Calculated properties

Calculations on C12H16MgO8 in P21/c, monoclinic with r2SCAN+rVV10 yield a centroid of the Mg-projected phonon DOS of 331 1/cm, a centroid of the H-projected phonon DOS of 1677 1/cm, a centroid of the C-projected phonon DOS of 854 1/cm and a centroid of the O-projected phonon DOS of 519 1/cm.

Calculations on interstitial Al diffusion in ordered In0.75Al0.25As in P-43m, cubic (ion charge: 3, path: the easiest) with HSE06 on a learned potential's paths yield a migration barrier of 1.30 eV.

With r2SCAN with HSE06 band edges, we obtain for Co_Hf in perovskite strontium hafnium sulfide (growth conditions most conducive to defect formation) a defect formation energy at the valence band maximum (q = +3) of -0.40 eV, a defect formation energy at the valence band maximum (q = +2) of 0.05 eV, a defect formation energy at the valence band maximum (q = +1) of 1.74 eV, a defect formation energy at the valence band maximum (q = 0) of 2.63 eV, a defect formation energy at the valence band maximum (q = -1) of 3.17 eV and a defect formation energy at the valence band maximum (q = -2) of 3.89 eV.

Calculations on CeFe2Cl8 in C2/m with r2SCAN+U+rVV10 shifted to the HSE06 gap yield a refractive index n for 589 nm light polarised at 15° to the c axis of 1.83, a refractive index along the b axis at 589 nm of 1.92 and a 589 nm refractive index along an indicatrix axis inclined at 19° to a of 1.97.

With r2SCAN+rVV10, we obtain for Cs4InI5 (130) in I4, tetragonal a surface energy γ of 0.1 J/m^2.

Calculations on TiSiO4 (titanium orthosilicate) in Pmmm, orthorhombic ((001) plane strained biaxially by -3%, remaining dimensions unchanged) with DFT-PBEsol yield an E_strain of 41.50 meV per atom and a direction-averaged in-plane stress σ_ip (positive for tension) of -25.35 GPa.

Calculations on ScCu5Zn7 in Imm2, orthorhombic with DFT-r2SCAN yield a width of the hyperbolic region of 0.00 eV and a mean imaginary dielectric constant ε₂ due to interband transitions at wavelengths of 800 to 2500 nm of 63.

With DFT-HSE06, we obtain for Ti_Hf-C_O in m-hafnium oxide (remark: C_O–Ti_Hf(+6) may not be converged; the host may rearrange around C_O(+6); C_O(+6) may not be converged) a binding energy E_b ((C_O–Ti_Hf)⁺⁶ formed from C_O⁺⁶ + Ti_Hf⁰, positive = bound) of 0.86 eV.

Calculations on interstitial H in LiNbO3-type ZnGeO3 in R3c with DFT-HSE06 yield a trap level E_t − E_v (+1/0) of 3.67 eV and a trap depth E_c − E_t (+1/0) of 0.01 eV.

With PET-OMAD-S (machine-learned potential), we obtain for HgP2 in Pna21, orthorhombic a bulk modulus B_0 of 62 GPa.

Calculations on Ca2Cu3Ga5 in P-4m2, tetragonal with DFT-r2SCAN yield a lightness (L*) of 84, a color coordinate a* of 1, a b* of 1 and a C* of 1.

With AM05, we obtain for Al_Pt⁰ (next to 8 Pt and 4 Ta) in TaPt6Al in P4/mmm, tetragonal (32 atoms per supercell, pure elements as reference) (remark: doubtful: it includes the strain energy of another functional's geometry) a defect formation energy of 0.5 eV.

With DFT-PBEsol, we obtain for ordered Zn0.5Cd0.5N6 in P1, triclinic a minimum optical phonon frequency ω_min at the Γ point (imaginary modes negative) of 49.26 1/cm, an average ε_∞ of 3.068 and an isotropically averaged refractive index n(λ → ∞) of 1.752.

With DFT-r2SCAN, we obtain for Cu2MgCr4S8 in R-3m, rhombohedral a V_zz at the Cu nucleus of -1.84 ×10²¹ V/m², an EFG asymmetry parameter η at the Cu site of 0.00, an abs(C_Q) for Cu of 9.77 MHz, a highest nuclear quadrupole resonance frequency of copper of 4.89 MHz, a V_zz at the Mg nucleus of -1.49 ×10²¹ V/m² and an EFG asymmetry parameter η at the Mg site of 0.00.

With DFT-r2SCAN, we obtain for Ba2Ta2O7 in Cmcm a calculated minimum direct band gap of 3.46 eV.

With DFT-r2SCAN, we obtain for MgAl2 in I41/amd an ε_1 at 633 nm of -42 and an ε″(633 nm) of 30.

Calculations on Y3FeAg in P21/m, monoclinic with DFT-r2SCAN yield a bulk modulus B_0 of 56 GPa.

Calculations on Ta3Cr3C in Fd-3m with DFT-r2SCAN yield an ε_1 at 633 nm of 5.1 and an ε″(633 nm) of 36.

Calculations on FeSb2Se4 in C2/m, monoclinic (calculated at 300 K) with r2SCAN+rVV10 yield a 50% thermal conductivity accumulation frequency at 100 nm grain size of 39 1/cm and a 90% thermal conductivity accumulation frequency at 100 nm grain size of 112 1/cm.

With r2SCAN with HSE06 band edges, we obtain for O_F in K2LiGaF6 in Fm-3m, cubic a FWHM at 300 K of the luminescence from hole capture by a centre of charge -1 of 0.81 eV.

With r2SCAN+rVV10, we obtain for Th4OsRhTe2 in P2/m, monoclinic a thorium 6d density of states at the Fermi energy per eV per thorium atom of 0.62, a thorium 5f density of states at the Fermi energy per eV per thorium atom of 0.18, an osmium 5d density of states at the Fermi energy per eV per osmium atom of 0.059, a rhodium 4d density of states at the Fermi energy per eV per rhodium atom of 0.056, a tellurium 5s density of states at the Fermi energy per eV per tellurium atom of 0.012 and a tellurium 5p density of states at the Fermi energy per eV per tellurium atom of 0.061.

Calculations on Tl2Ba2Mg11Sb2F34 in P-1, triclinic (temperature: 300) with DFT-PBEsol yield a largest principal value of the PBEsol BTE lattice thermal conductivity tensor at 300 K of 1.26 W/m·K, an average κ_L at 300 K without isotope scattering (PBEsol, phonon BTE) of 1.14 W/m·K, a τ_4ph⁻¹/τ_tot⁻¹ of heat-carrying modes (300 K, BTE, PBEsol) of 12.4 %, a Λ_50 (PBEsol phonon BTE, 300 K) of 7.3 nm, a phonon thermal conductivity in the a direction at 300 K from the BTE with PBEsol force constants of 1.17 W/m·K and a κ_L along b at 300 K (BTE, PBEsol) of 1.15 W/m·K.

Calculations on Mg2Cu3Ge in P63/mmc with DFT-r2SCAN yield a distance between nearest copper atoms of 2.45 Å, a Cu–Ge nearest-neighbor distance of 2.49 Å and a Mg–Cu nearest-neighbor distance of 2.87 Å.

With DFT-r2SCAN, we obtain for LuBiO4 in P21/c (-0.5% uniaxial strain along [001]) a volume per atom of 13 Å³ per atom.